| compound | symmetry | functional | result |
|---|---|---|---|
| MoZr$_{6}$Sb$_{2}$ | No. 189 | DFT (r2SCAN) | average interband contribution to Im(ε) in the 800–2500 nm range 48 |
| Hf$_{4}$Te$_{3}$ | No. 139 | r²SCAN+rVV10 | mass per unit volume 11.10 g/cm^3; atomization energy per atom 5.49 eV atom⁻¹; Fermi-level density of states 0.668 per eV per atom |
| Ti$_{2}$ZrO$_{6}$ | No. 8 | DFT (r2SCAN) | second-order elastic constant C$_{44}$ 50.1 GPa; second-order elastic constant C$_{55}$ 93.5 GPa; second-order elastic constant C$_{66}$ 40.9 GPa; second-order elastic constant C$_{15}$ 13.4 GPa; second-order elastic constant C$_{25}$ -18.2 GPa; second-order elastic constant C$_{35}$ -34.1 GPa |
| FeMgCaNaSi$_{4}$O$_{12}$ | No. 5 | r²SCAN+U | Néel temperature 10 K; mean-field ordering temperature 17 K; Curie–Weiss temperature -16 K; total magnon bandwidth W$_{mag}$ 1.9 meV; largest spin-wave velocity 1.3 km s⁻¹; minimum magnon velocity v$_{min}$ 0.29 km s⁻¹ |